Simulation summary

| Crystal | Symmetry | Case | Method | Result |
|---|---|---|---|---|
| HfZrN2 | No. 123 | spin-orbit: if heavy | the Boltzmann equation for a metal (on r2SCAN's electron-phonon coupling, with PBEsol's spin-orbit correction) | phonon-limited resistivity at 300 K 15.19 μΩ cm; phonon-limited resistivity at 300 K along the best direction in r2SCAN, with any correction for spin-orbit coupling 15.16 μΩ cm; ratio of the highest to the lowest resistivity by direction in r2SCAN, with any correction for spin-orbit coupling 1.00; mean free path of electrons at 300 K in r2SCAN, with any correction for spin-orbit coupling 4.6 nm; Drude lifetime of the electrons at 300 K in r2SCAN, with any correction for spin-orbit coupling 4.0 fs; resistivity at 300 K of a square wire 8 nm wide in r2SCAN, with any correction for spin-orbit coupling 21.5 μΩ cm |
| FeCo4Ni | No. 174 | - | phonons alone in PBEsol, with the spins held in order, at 300 K | phonon-limited resistivity at 300 K 3.93 μΩ cm; phonon-limited mean free path of electrons at 300 K 44.8 nm |